Calculated properties

antifluorite potassium telluride (+1% biaxial strain in the (001) plane) was studied in DFT-PBEsol, where its density equals 2.562 g/cm³, its mean distance to the nearest neighbour equals 3.512 Å, its shortest distance from Te to its first shell of neighbours equals 3.512 Å, its longest distance from Te to its first shell of neighbours equals 3.512 Å and its strain normal to the (001) plane equals -0.811 %. When unstrained K2Te (fluorite, Fm-3m) is measured, the density is 2.52 g/cm³ (pycnometric). tetragonal GaN3Sc2 in I4/mmm was studied in DFT (r2SCAN), where its volume equals 10.9 Å³ per atom. rhombohedral Cs3Mn2O8 in R-3m was studied in DFT (r2SCAN) (remark: the magnetic order is undecided), where its net moment equals 0.08 μB per atom. NaAgTe in F-43m was studied in r²SCAN+rVV10, where its density equals 5.37 g/cm³, its energy above competing phases equals 88 meV/atom and its cohesive energy equals 2.82 eV/atom. aluminum nitride (-0.5% biaxial strain in the (0001) plane) was studied in GW (G0W0@PBE), where its theoretical smallest direct gap equals 5.767 eV. When unstrained AlN (2H, P63mc) is measured, the band gap is 6.2 eV (300 K). Within DFT (r2SCAN), tetragonal Cu4InMn2Sn in P4/mmm is found to have a density of 8.40 g/cm³, a cohesive energy of 3.50 eV/atom and a states at Fermi level of 0.26 per eV per atom. Within r²SCAN+U, orthorhombic LiO4VY in Pnma is found to have a largest atomic moment of 0.71 μB, a magnetisation of 0.00 T and a lead of parallel spins over the best other order of -2 meV per magnetic atom. tetragonal niobium oxytribromide in P-421m was studied in r²SCAN+rVV10, where its density equals 4.45 g/cm³, its energy above competing phases equals -14 meV/atom and its cohesive energy equals 4.38 eV/atom.